- SrMn(SeO4)2 [#148]: r2SCAN+U highest phonon frequency 913 cm-1, highest longitudinal phonon frequency at gamma 908 cm-1, mean phonon frequency 371 cm-1, Debye temperature of the mean phonon frequency 711 K, widest phonon gap 362 cm-1, zero point energy 68.9 meV/atom
- Mg4TaPd5 [P4/mmm]: r2SCAN elastic constant (C11) 202 GPa, elastic constant (C12) 68.2 GPa, elastic constant (C13) 98.9 GPa, elastic constant (C33) 149 GPa, elastic constant (C44) 75.8 GPa, elastic constant (C66) 46.6 GPa
- AlThSbO6 [P312]: r2SCAN mean electron effective mass 0.68 electron masses
- GaTaO4 [C2/m]: r2SCAN field gradient Vzz (Ga) 2.11 ×10²¹ V/m², field gradient's asymmetry (Ga) 0.93, quadrupole coupling size (Ga) 8.74 MHz, highest NQR line (Ga) 4.96 MHz, field gradient Vzz (Ta) 7.16 ×10²¹ V/m², field gradient's asymmetry (Ta) 0.93
- GaSeI [#29]: r2SCAN+rVV10 energy above hull 0.0 meV/atom, cohesive energy 3.04 eV/atom, density 4.78 g/cm³, formation energy with spin-orbit coupling -0.638 eV/atom [measured: GaSeI (phase not stated): density = 4.23 g/cm³]
- Mn3MoN4 [P63/mmc]: r2SCAN volume 9.6 Å³ per atom
- Mn2PdO6 [#58]: r2SCAN+U net magnetic moment 0.00 μB per atom
- MgSi (10-2) [#11]: r2SCAN surface energy 0.82 J/m²
- Ga5Al3N4P4 [#160], C_{N} defect (site 2 of 4), 1-in-12 replacement: HSE06 (remark: doubtful: it includes the strain energy of another functional's geometry) substitution energy 2.27 eV
- VMn5Ru6 [#65]: r2SCAN (remark: metallic, and in good metals electrons carry most of the heat) bulk over shear modulus 1.89, longitudinal sound speed 6.16 km/s, transverse sound speed 3.43 km/s, mean sound speed 3.82 km/s, Debye temperature 479 K, minimum lattice thermal conductivity 1.3 W/(m K)
- RbK3(O2)4 [#139]: r2SCAN volume 19.1 Å³ per atom
- BiMg2O2(PO4) [Cmcm], electrons: HSE06 with spin–orbit coupling Seebeck coefficient at 900 K (doping 1e+18 per cm³) -700 μV/K, Seebeck coefficient at 900 K (doping 1e+19 per cm³) -502 μV/K, Seebeck coefficient at 900 K (doping 1e+20 per cm³) -303 μV/K, Seebeck coefficient at 900 K (doping 1e+21 per cm³) -106 μV/K
- Fe5In [P-3m1]: PBEsol density of states within about 0.2 eV of the Fermi level 0.690 states/eV per atom, spin polarisation near the Fermi level -19.74 %, largest spin moment on one atom 2.405 μB, magnetocrystalline anisotropy (positive for an easy axis) 0.086 meV/atom, magnetocrystalline anisotropy per volume (positive for an easy axis) 1.103 MJ/m³, orbital moment of the most magnetic element 0.060 μB
- BaMgZn2Ga [#44]: r2SCAN interband ε2 (3 eV) 12, interband ε2 (5 eV) 3.9
- BaGa(BO3)F2 [#176]: r2SCAN gap slope with pressure 72.1 meV/GPa, calculated gap slope with log volume -5.22 eV, calculated least direct gap slope with log volume -4.96 eV, hydrostatic bulk modulus 72.4 GPa
- CaNi2(PO4)2 [#15]: r2SCAN+U energy above hull 12 meV/atom, density 3.77 g/cm³
- crystalline HfAlN2 on amorphous Al2O3 with 7 O/nm² between them: r2SCAN with HSE06 band edges (remark: a learned potential made the glass; doubtful) hole barrier 2.573 eV
- PtS (platinum(II) sulfide) [#84], Er_{Pt} defect, Wyckoff 2e, fractional coordinates (0, 0, 0.25), defect formation energy minimized over allowed chemical potentials: r2SCAN with HSE06 band edges formation energy with Fermi level at valence band top (charge +1) 0.14 eV, formation energy with Fermi level at valence band top (charge 0) 1.35 eV
- La2MgPd5 [#107]: r2SCAN field gradient Vzz (La) -8.65 ×10²¹ V/m², field gradient's asymmetry (La) 0.39, quadrupole coupling size (La) 43.1 MHz, highest NQR line (La) 9.09 MHz, field gradient Vzz (Mg) 1.92 ×10²¹ V/m², field gradient's asymmetry (Mg) 0.00
- rutile titanium dioxide, H_{O} defect, at the chemical potential limit most favorable to the defect: r2SCAN with HSE06 band edges (remark: further charges may be stable) formation energy with Fermi level in mid gap 0.19 eV
- ZrTeSe [#164], random substitutional alloy: r2SCAN+rVV10 volume 28.8 Å³ per atom
- SrZnGa2 [#63]: r2SCAN+SOC (remark: doubtful: it includes the strain energy of another functional's geometry) formation energy -0.36 eV per atom
- Sc3RuGa2AlGe2 [#38]: r2SCAN quadrupole coupling size (Ga) 42.5 MHz, highest NQR line (Ga) 22.0 MHz, field gradient Vzz (Al) -3.62 ×10²¹ V/m², field gradient's asymmetry (Al) 0.39, quadrupole coupling size (Al) 12.8 MHz, highest NQR line (Al) 3.74 MHz
- Y3Cu4Ge4 (011) [#71]: r2SCAN surface energy 1.36 J/m²
- ScSe2 [#2]: r2SCAN+rVV10 bulk over shear modulus 1.75, longitudinal sound speed 3.62 km/s, transverse sound speed 2.06 km/s, mean sound speed 2.29 km/s, Debye temperature 233 K, minimum lattice thermal conductivity 0.50 W/(m K)
- Ir2Co3 [#139], Pd_{Ir} defect, 1-in-10 replacement: LDA density of states within about 0.4 eV of the Fermi level 1.311 states/eV per atom, spin polarisation near the Fermi level -22.26 %, net spin moment of the cell 21.73 μB, largest spin moment on one atom 1.612 μB
- Ag2HgGeTe4 [#121]: HSE12 calculated smallest direct gap 0.521 eV, hole mass (harmonic mean over directions) 0.139 m_e
- In2GaAlP4 [#82]: r2SCAN (remark: without LO-TO splitting) highest zone-center phonon frequency 431 cm⁻¹
- Fe2Ni3Pd2 [#12]: r2SCAN states at the Fermi level 0.72 per eV per atom
- amorphous CH (atomic ratio C:H = 70:30, 2.675 g/cc): r2SCAN+rVV10 (remark: a learned potential made the glass; the glass is under strong stress) harmonic heat capacity (100 K) 0.0772 J/(g K), harmonic heat capacity (150 K) 0.201 J/(g K), harmonic heat capacity (200 K) 0.360 J/(g K), harmonic heat capacity (250 K) 0.540 J/(g K), harmonic heat capacity (300 K) 0.728 J/(g K), harmonic heat capacity (400 K) 1.09 J/(g K)
- NdCuGe2 (131) [#63], Cu-terminated, with Ge beneath: r2SCAN outer atoms move out from slab middle (Cu) -0.38 Å
- BPS4 (boron thiophosphate) [#23], V_{S} defect: r2SCAN+rVV10 with HSE06 band edges (remark: further charges may be stable) unpaired electrons (charge +1) 1, unpaired electrons (charge 0) 0.00